| formula | space group | case | theory | K0 [GPa] | experiment |
|---|---|---|---|---|---|
| HfTiMnCo | F-43m, cubic | - | r2SCAN | 171 | - |
| La₂RuRh₃Sb₄ | P-4m2, tetragonal | - | r2SCAN | 126 | - |
| Y3RhIr2Sn3 | P-62m | - | r2SCAN | 124 | - |
| CaGa₂P₂ | P6₃/mmc, hexagonal | - | r2SCAN | 72 | - |
| NdMn₄Al₈ | I4/mmm, tetragonal | - | r2SCAN | 93 | - |
| La₂PdPtSb₂ | P3m1, trigonal | - | r2SCAN+rVV10 | 92 | - |
| Na₄Pd₂O | C2/c, monoclinic | - | PBEsol | 54 | - |
| SrRhGa₃ | I4mm, tetragonal | - | r2SCAN | 73 | - |
| CaCoAgSi₂ | I-4m2, tetragonal | same cell size and shape as CaCoCuSi₂ | SevenNet-0 (machine-learned potential) | 174 | - |
| LaAuSe | Pnma | - | r2SCAN+rVV10 | 74 | - |
| MnGaNbO6 | P42nm | - | r2SCAN+U | 230 | - |
| Ca₂Au₇Zn₁₂ | P-6, hexagonal | - | r2SCAN | 88 | - |
| CsTi3SnBi3 | R-3m | - | r2SCAN+rVV10 | 40 | - |
| Zr2VMnGe2 | P-4m2 | - | PET-OMat-S (machine-learned potential) | 136 | - |
| AlPO₄ | P4/m, tetragonal | - | r2SCAN | 169 | AlPO4 (berlinite, P3121): bulk modulus = 36 GPa (single crystal, isothermal, K' assumed 4, diamond anvil cell XRD) |
| Li₂BeF₄ | R-3, rhombohedral | - | r2SCAN | 54 | - |
| Sr₂Au₃Al₆ | P-62m, hexagonal | - | r2SCAN | 75 | - |
| Gd3NbO7 | Pnma | - | r2SCAN | 134 | - |
| NaNiF3 | Pnma | - | r2SCAN+U | 83 | - |
| PrNi₂Ge₂ | I4/mmm, tetragonal | - | r2SCAN | 120 | - |
| Zr₂Ir₃PtSi₄ | P-4m2, tetragonal | - | r2SCAN | 220 | - |
| NaLi₃CoTeO₆ | C2, monoclinic | - | r2SCAN+U | 94 | - |
| LaPtAl₂Si | I4mm, tetragonal | - | r2SCAN | 107 | - |
| YVF₅ | C2/c, monoclinic | - | r2SCAN+U | 94 | - |
| ZnIn₂SeS₃ | Cm, monoclinic | - | PBEsol | 37 | - |
| GaS | C2/m | - | r2SCAN+rVV10 | 31 | GaS (P63/mmc): bulk modulus = 37 GPa |
| Zn₃MnS₄ | P3m1, trigonal | - | r2SCAN | 73 | - |
| BaSrCaAg₃O₆ | Cm, monoclinic | - | HSE06 | 90 | - |
| MgV₂Ir₃ | P4/mmm, tetragonal | - | r2SCAN | 214 | - |
| Zn₇Al₂ | P-31m, trigonal | - | r2SCAN | 89 | - |
| Ag₂CoV₂S₆ | C2/m, monoclinic | - | r2SCAN | 61 | - |
| MgZrIrIn | F-43m, cubic | - | LDA | 152 | - |